{"formula": "K2NpPuS4", "sg": "#10", "xc": "HSE06 hybrid DFT", "calculated direct band gap [eV]": 1.45}